Simulation summary

Q: What does r²SCAN+U give for CmV(PO4)2 (space group C2)?
A: The hole mass (along b) is 17 m_e.

Task: estimate the r²SCAN+rVV10 with HSE06 band edges result for In(101) on an AlSb(111)B substrate (remark: this method failed a lab check: a barrier's change between two metals on one substrate).
Answer: electron barrier 1.12 eV and hole barrier 0.432 eV

Task: estimate the PET-OMat-S (machine-learned potential) result for MnGaSi (space group I4/mmm).
Answer: lowest optical phonon at the zone centre (negative if imaginary) 79.84 cm⁻¹

Q: What does DFT-r2SCAN give for Hf2Ni2Ag (space group P4/mbm)?
A: The energy of formation is -0.37 eV per atom.

Task: estimate the DD-RSH-CAM result for N on O's site in ZnInGaO4 (space group R3m) (site 3a at 0 0 0.1).
Answer: emission width at 300 K (hole capture at charge -1) 0.66 eV

Q: What does r²SCAN+rVV10 give for C14H23NO2 (space group P-1)?
A: The calculated band gap is 4.42 eV.

Q: What does r²SCAN+rVV10 give for 2L-SnSb2Te4 (remark: this method failed a lab check: work of separation)?
A: The work of separation is 0.328 J/m².

Q: What does DFT-HSE06 give for TiCoAl2 (space group P4/mmm)?
A: The density of states within about 0.2 eV of the Fermi level is 0.461 states/eV per atom and the mean Fermi velocity is 4.648 10⁵ m/s.

Q: What does DFT-r2SCAN give for PtZnPb2O6 (space group R3)?
A: The volume is 12.9 Å³ per atom.

Task: estimate the DFT-r2SCAN result for TaMnAl (space group R-3m).
Answer: field gradient Vzz (Mn) -3.05 ×10²¹ V/m², field gradient's asymmetry (Mn) 0.17, quadrupole coupling size (Mn) 24.3 MHz and highest NQR line (Mn) 7.26 MHz

Q: What does r²SCAN+rVV10 give for Na4U3S8 (space group R-3m)?
A: The energy of formation is -1.64 eV per atom.

Q: What does PBEsol+U+SOC give for DyPdBi (space group F-43m) (remark: not the ground state)?
A: The density of states within about 0.2 eV of the Fermi level is 0.057 states/eV per atom, the largest spin moment on one atom is 4.891 μB and the largest orbital moment on one atom, in size is 2.199 μB.

Q: What does r²SCAN with spin–orbit coupling give for MnRhTiS4 (space group Cm)?
A: The magnetic anisotropy constant is 0.079 MJ/m³, the magnetic anisotropy energy is 0.060 meV per magnetic atom, the magnetic anisotropy field is 0.51 T, the magnetic hardness parameter is 0.81, the bound on the energy product is 30 kJ/m³ and the spin magnetisation is 0.39 T.

Task: estimate the DFT-PBEsol result for FrAlS2 (space group C2/c).
Answer: lowest optical phonon at the zone centre (negative if imaginary) 30.34 cm⁻¹, mean electronic relative permittivity 3.720 and long-wavelength refractive index (mean over directions) 1.929

Task: estimate the DFT-r2SCAN result for the (110) surface of YbPd (space group Pm-3m) (ending in YbPd over YbPd).
Answer: tensile surface stress averaged over directions 1.0 N/m

Task: estimate the DFT-r2SCAN result for Ba3Au2Zn2 (space group Immm).
Answer: interband ε2 (0.5 eV) 67, interband ε2 (0.75 eV) 35, interband ε2 (1 eV) 29, interband ε2 (1.25 eV) 28, interband ε2 (1.5 eV) 23 and interband ε2 (2 eV) 11

Task: estimate the r²SCAN with HSE06 band edges result for F at the Se position (FSe) in RuPSe (space group P2_1/c).
Answer: emission width at 300 K (electron capture at charge +1) 0.27 eV

Q: What does DFT-r2SCAN give for LuWO4 (space group P2/c) (at 20 GPa)?
A: The lowest optical phonon at the zone centre (negative if imaginary) is 112.6 cm⁻¹.

Q: What does DFT-r2SCAN give for BaMgAg2 (space group Pmmn)?
A: The states at the Fermi level per eV per atom of its element (Ba 5d) is 0.85 and the states at the Fermi level per eV per atom of its element (Ag 4d) is 0.034.

Q: What does r²SCAN shifted to the HSE06 gap give for Na3Bi2ScO6 (space group C2/m)?
A: The calculated onset above band gap is 0.78 eV, the onset of direct absorption at 10 per μm is 3.70 eV, the direct absorption at 589 nm is 0.00 per μm and the efficiency of an ideal solar cell 0.5 μm thick by direct absorption is 1.4 %.

Q: What does DFT-r2SCAN give for HgSb2S2Cl2 (space group C2/m)?
A: The energy of formation is -0.52 eV per atom.

Q: What does DFT-r2SCAN give for Ba2Au4Zn3Ge (space group P-4m2)?
A: The shear modulus is 19.4 GPa, the Young's modulus is 53.2 GPa, the Poisson ratio is 0.37, the density is 9.79 g/cm³, the hydrostatic bulk modulus is 68.6 GPa and the universal anisotropy index is 1.3.

Task: estimate the r²SCAN+rVV10 result for Cs5H2F3 (space group C2/m).
Answer: nearest neighbours (Cs–F) 2.83 Å and nearest neighbours (Cs–H) 3.27 Å

Q: What does r²SCAN+rVV10 give for AgBiAuTe3 (space group P2_1/m)?
A: The volume is 28.6 Å³ per atom.

Task: estimate the DFT-r2SCAN result for the 193Ir Mössbauer spectrum of Sc3IrZn2 (space group Cmmm).
Answer: isomer shift against Ir metal (Ir) 1.75 mm/s

Task: estimate the DFT-r2SCAN result for Ni4Zn3 (space group R-3).
Answer: field gradient Vzz (Zn) -0.66 ×10²¹ V/m², field gradient's asymmetry (Zn) 0.07, quadrupole coupling size (Zn) 1.94 MHz and highest NQR line (Zn) 0.580 MHz

Q: What does r²SCAN+rVV10 give for LiCuPa2Se6 (space group P1)?
A: The calculated band gap is 1.29 eV.

Task: estimate the r²SCAN+U+rVV10 result for CaCr2F12 (space group P-1).
Answer: other spins edge below the valence band top 1.42 eV and other spins edge above the conduction band bottom 0.87 eV

Q: What does DFT-r2SCAN give for Ti6PtSb2 (space group P-62m)?
A: The mean Bader charge (Ti) is 1.09 e, the mean Bader charge (Pt) is -2.74 e and the mean Bader charge (Sb) is -1.90 e.

Task: estimate the DFT-r2SCAN result for Mg3Pd12In (space group P4/mmm).
Answer: absorption of a small sphere in water (400 to 700 nm) 17 μm²/μm³ and absorption of a small sphere in water (700 to 1350 nm) 5.6 μm²/μm³

Q: What does r²SCAN+rVV10 give for Ag(111) on HfO2(001) (baddeleyite structure)?
A: The spacing is 2.07 Å.

Q: What does DFT-r2SCAN give for CsKIrF6 (space group P312)?
A: The net moment is 0.11 μB per atom.